formula, symmetry, case, functional, remark, result, experiment
orthorhombic lanthanum gallium oxide, -, using the r²SCAN-relaxed structure, DD-RSH-CAM with spin-orbit coupling, -, calculated band gap Eg 6.5 eV, band gap 4.4 eV (orthorhombic perovskite)
ordered In0.5Al0.5F2, C2/c, conduction electrons, r²SCAN+SOC, -, peak relaxation-time-normalized power factor at 300 K 19 ×10¹⁰ W/(m K² s); peak relaxation-time-normalized power factor at 600 K 36 ×10¹⁰ W/(m K² s); peak relaxation-time-normalized power factor at 900 K 56 ×10¹⁰ W/(m K² s), -
Pt5Al2Si, Pbam, -, r2SCAN meta-GGA, -, ρλ along the worst axis 18.5 ×10⁻¹⁶ Ω m², -
Rh2Pt6Sn, P42/mnm, -, r2SCAN meta-GGA, -, imaginary dielectric function ε2 (interband only) at 0.5 eV 142; imaginary dielectric function ε2 (interband only) at 0.75 eV 73; imaginary dielectric function ε2 (interband only) at 1 eV 47; imaginary dielectric function ε2 (interband only) at 1.25 eV 33; imaginary dielectric function ε2 (interband only) at 1.5 eV 25; imaginary dielectric function ε2 (interband only) at 2 eV 22, -
h-yttrium indate, -, Mn_In center, r²SCAN with HSE06 band edges, further charges may be stable, acceptor ionization energy (0/-1) 3.35 eV, -
Ti2RhIrAs2, Pm, "C_As center, 1b lattice site, (x, y, z) = (0.12, 0.5, 0.88), growth limit where this defect forms most easily", r²SCAN with HSE06 band edges, further charges may be stable, "E_f(q = +1, EF = E_VBM) 4.40 eV; E_f(q = 0, EF = E_VBM) 4.78 eV; E_f(q = -1, EF = E_VBM) 5.09 eV", -
Hf2TaRu5Si2, P4/mbm, -, r2SCAN meta-GGA, -, heat of formation -0.8 eV atom⁻¹, -
bismuth(III) telluride (Bi2Te3), R3m, -, HSE06+SOC, -, intrinsic σ/τ along the a axis at 300 K 0.039 ×10¹⁸ per Ω m s; intrinsic σ/τ along the a axis at 600 K 1.1 ×10¹⁸ per Ω m s; intrinsic σ/τ along the a axis at 900 K 3.8 ×10¹⁸ per Ω m s; intrinsic electrical conductivity in the c direction divided by the relaxation time at 300 K 0.0069 ×10¹⁸ per Ω m s; intrinsic electrical conductivity in the c direction divided by the relaxation time at 600 K 0.18 ×10¹⁸ per Ω m s; intrinsic electrical conductivity in the c direction divided by the relaxation time at 900 K 0.77 ×10¹⁸ per Ω m s, -
W5SiB2, I4/mcm, -, r2SCAN meta-GGA, -, average W Bader charge 0.55 e; average Si Bader charge -0.73 e; average B Bader charge -1.01 e, -
huntite-type neodymium iron borate, -, T = 300 K, r²SCAN+U, -, Λ_median of heat-carrying phonons 8.5 nm; median group velocity of heat-carrying phonons 2.7 km/s; median lifetime of heat-carrying phonons 3.0 ps, -
roterbärite (BiCuPdSe3), -, "Mg_Cu center, optimal growth conditions for forming the defect", r²SCAN with HSE06 band edges, further charges may be stable, formation energy for EF in the middle of the band gap 0.45 eV, -
Pt2Ni3Al5, P4/mmm, "(110) surface, 6.3 Å film", HISS, -, calculated band gap Eg 0.0 eV, -
Ca7In3O2, Cmmm, -, r2SCAN meta-GGA, -, ρλ along the worst axis 106 ×10⁻¹⁶ Ω m²; current spin polarization -14 %, -
Li2HgGeO4, I-42m, -, r2SCAN meta-GGA, -, electric field gradient Vzz at O 7.83 ×10²¹ V/m²; oxygen electric field gradient (EFG) asymmetry parameter 0.91; size of the O NMR quadrupolar coupling CQ 4.84 MHz; maximum oxygen nuclear quadrupole resonance (NQR) frequency 1.30 MHz, -
SrIn2P2 (0001) on a cubic ZrO2 (111) substrate, -, -, r²SCAN+rVV10 with HSE06 band edges, -, valence band offset ΔEv (positive if lower in the substrate) 3.63 eV; conduction band offset ΔEc (positive if lower in the substrate) -0.366 eV, -
Cu2ZnSiTeSe3, Cm, conduction electrons, HSE06+SOC, -, thermoelectric power (TEP) at 600 K with doping of 1e+18 per cubic centimetre -409 μV K⁻¹; thermoelectric power (TEP) at 600 K with doping of 1e+19 per cubic centimetre -231 μV K⁻¹; thermoelectric power (TEP) at 600 K with doping of 1e+20 per cubic centimetre -101 μV K⁻¹, -
RbYCo2Cl8, C2/m, -, r²SCAN+U+rVV10, -, n-type DOS effective mass 16 m_0; 300 K effective density of conduction-band states NC 1.7e+21 cm^-3; spacing of the two lowest conduction bands in the spin channel of the CBM 0.23 eV; hole effective mass mh* 15 m_0; hole DOS effective mass 16 m_0; NV (300 K) 1.7e+21 cm^-3, -
GaSiO3, P1, -, r2SCAN meta-GGA, -, total magnetic moment per atom 0.0 Bohr magnetons per atom, -
Cu2AlBS4, I-4, -, r2SCAN meta-GGA, -, single-crystal elastic constant C11 144 GPa; single-crystal elastic constant C12 76.8 GPa; single-crystal elastic constant C13 83.5 GPa; single-crystal elastic constant C33 154 GPa; single-crystal elastic constant C44 65.0 GPa; single-crystal elastic constant C66 67.2 GPa, -
Au2B2SeS3, C2, electrons, r²SCAN+SOC, -, thermoelectric power (TEP) at 600 K with doping of 1e+18 per cubic centimetre -448 μV K⁻¹; thermoelectric power (TEP) at 600 K with doping of 1e+19 per cubic centimetre -258 μV K⁻¹; thermoelectric power (TEP) at 600 K with doping of 1e+20 per cubic centimetre -137 μV K⁻¹; thermoelectric power (TEP) at 600 K with doping of 1e+21 per cubic centimetre -100 μV K⁻¹, -
Zr4NiBi2, I4/mcm, -, r2SCAN meta-GGA, "metallic, and in good metals electrons carry most of the heat", "B/G ratio 2.05; longitudinal wave velocity 4.04 km/s; transverse speed of sound 2.20 km/s; mean sound velocity vm 2.45 km/s; Debye temperature (ΘD) 256 K; κL,min 0.58 W m⁻¹ K⁻¹", -
Mg5PdZn2, Fmmm, "Au_Pd center, 1-in-8 replacement", DFT (PBEsol), -, lattice parameter a 9.800 Å; unit-cell parameter b 9.881 Å; lattice parameter c 12.22 Å; average distance from the dopant site to its 10 nearest neighbors 2.926 Å; ΔV/V (per-atom volumes) 0.333 %, -
HfMoAl, Pnma, -, r2SCAN meta-GGA, -, n(Hf 5d) per atom summed over filled states 3.0; Hf 5d-band center vs. EF (occupied states) -1.72 eV; n(Mo 4d) per atom summed over filled states 5.3; Mo 4d-band center vs. EF (occupied states) -2.02 eV; n(Al 3p) per atom summed over filled states 2.3; Al 3p-band center vs. EF (occupied states) -2.36 eV, -
Ni2InSn3, Pn-3m, -, r2SCAN meta-GGA, -, calculated band gap Eg 0.0 eV, -
Ir3Si7, Im-3m, -, r2SCAN meta-GGA, -, atomization energy per atom with SOC 5.63 eV atom⁻¹, -
PdCu5Zn6, Cmmm, "neutral C_i center, 36-atom supercell, elemental reference states", r²SCAN+D3(BJ), -, E_f 2.9 eV, -
Y2Nb2GeSi, P4mm, -, r2SCAN meta-GGA, -, imaginary dielectric function ε2 (interband only) at 3 eV 17; imaginary dielectric function ε2 (interband only) at 5 eV 8.0, -
BaCu6Te6Se, P2, -, r2SCAN meta-GGA, -, single-crystal elastic constant C11 78.5 GPa; single-crystal elastic constant C12 39.6 GPa; single-crystal elastic constant C13 43.1 GPa; single-crystal elastic constant C22 76.5 GPa; single-crystal elastic constant C23 39.9 GPa; single-crystal elastic constant C33 74.9 GPa, -
RbCaGaTe3, Cmcm, -, r²SCAN+rVV10, -, avg. Bader vol. (Rb) 29.7 Å^3; avg. Bader vol. (Ca) 14.5 Å^3; avg. Bader vol. (Ga) 17.9 Å^3; avg. Bader vol. (Te) 49.8 Å^3, -
orthorhombic iron disilicide, -, T = 300 K, r2SCAN meta-GGA, -, lattice thermal conductivity along the a axis 27 W m⁻¹ K⁻¹; lattice thermal conductivity along the b axis 27 W m⁻¹ K⁻¹; LTC along the c-axis 27 W m⁻¹ K⁻¹, "thermal conductivity 4 W/(m K) (β, 300 K, lattice part, n-type), thermal conductivity 4 W/(m K) (β, 300 K, lattice part)"
palladium monogermanide (PdGe), P63/mmc, -, r2SCAN meta-GGA, -, hyperbolic bandwidth 0.00 eV; mean imaginary dielectric constant ε₂ due to interband transitions at wavelengths of 800 to 2500 nm 26, -
Rb2In2PbSn, P4mm, +1.8% shear strain between [001] and [110], HSE06 hybrid DFT, -, strain energy 0.253 meV per atom; τ_shear 0.122 GPa, -